Ca$_2$Al$_3$GaB$_4$O$_{14}$ in R3 by PBEsol -> cell volume (hexagonal axes) 954.1 Å³, number of formula units Z 3